Computed values

| crystal | symmetry | theory | remark | magnetic moment [μB per formula unit] |
|---|---|---|---|---|
| Fe3Co2 | P4/mmm | hybrid DFT (HSE06) | - | 12.56 |
| MnNb2Se4 | C2/m | DFT (r2SCAN) | - | 0.00 |
| PbBa3Br4F4 | P4mm, No. 99 | HSE06+D3 | - | 0.00 |
| hafnium gallium phosphide Hf4GaP | P4/mcc, No. 124 | r2SCAN+rVV10 | - | 0.00 |
| HgAsO3 | R3 | DFT (r2SCAN) | - | 0.00 |
| Al2CTe | I-42d, No. 122 | r2SCAN+rVV10 | - | 0.00 |
| intermetallic BaIr2In5 | Immm, No. 71 | DFT (r2SCAN) | - | 0.00 |
| NbCaO3F | Pna2_1, No. 33 | hybrid DFT (HSE06) | - | 0.00 |
| intermetallic La3Zn2Al | P4/mmm, No. 123 | DFT (r2SCAN) | - | 0.4 |
| tantalum niobium carbide Ta5NbC4 | C2/m, No. 12 | DFT (PBEsol) | - | 0.00 |
| yttrium nitride Y5N4 | P-3m1, No. 164 | DFT (r2SCAN) | the magnetic order is undecided | 0.25 |
| La6N5F | C2/m, No. 12 | DFT (r2SCAN) | - | 0.00 |
| AlTlTeO6 | P321, No. 150 | DFT (r2SCAN) | - | 0.00 |
| Ni2ZrTe2 | I-42d | DFT (r2SCAN) | - | 0.00 |
| SnNbF6 | P-1 | r2SCAN+rVV10 | the magnetic order is undecided | 1.00 |
| sodium technetium fluoride NaTcF6 | R-3, No. 148 | DFT (r2SCAN) | - | 2.0 |
| intermetallic PdInSn | P4_2/mmc, No. 131 | DFT (r2SCAN) | - | 0.00 |
| SbOI (antimonyl iodide) | Pnma, No. 62 | r2SCAN+rVV10 | - | 0.00 |
| ZrPdSb | Pnma | DFT (r2SCAN) | - | 0.00 |
| LaIrPt | P213 | DFT (r2SCAN) | - | 0.00 |
| Cs6CaGe8 | Pa-3 | DFT (r2SCAN) | - | 0.00 |
| intermetallic Nb3Mn | P4/nmm, No. 129 | DFT (r2SCAN) | not the ground state | 2.91 |
| alpha-bismuth ferrite | - | r2SCANh | - | 0.00 |
| A15 niobium-germanium | - | rev-vdW-DF2 | - | 0.00 |
| rhodium boride Rh2B | Fm-3m, No. 225 | DFT (PBEsol) | - | 0.00 |
| Ga2MgSe2Br2 | R-3m, No. 166 | r2SCAN+rVV10 | - | 0.00 |
| Rb2NpI4Br2 | C2/m | r2SCAN+rVV10 | - | 3.00 |
| intermetallic CoFe | R-3m, No. 166 | DFT (r2SCAN) | - | 4.82 |
| TbPdIn | P-62m | DFT (r2SCAN) | 4f moments left out | 0.00 |
| yttrium scandium selenide YScSe3 | Pnma, No. 62 | r2SCAN+rVV10 | - | 0.00 |
| copper palladium selenide Cu2Pd3Se4 | P2_1/c, No. 14 | DFT (r2SCAN) | - | 0.00 |
| LaO3 | Cmcm, No. 63 | DFT (r2SCAN) | the magnetic order is undecided | 0.00 |